- As2CsZn2 (space group I4/mmm): r²SCAN+rVV10 unit cell volume (10 atoms) 250.3 Å³, volume per atom 25.03 Å³
- ZnInGeAs3 (space group Cm): r²SCAN+rVV10 unit cell volume (12 atoms) 289.8 Å³, volume per atom 24.15 Å³
- FeCr2O4 (space group Fd-3m): r²SCANh unit cell volume (56 atoms) 583.0 Å³, volume per atom 10.41 Å³
- EuPt8NiAl2 (space group I41/amd): PBE+U volume of the conventional unit cell (Z = 4) 803.0 Å³, volume per atom 16.73 Å³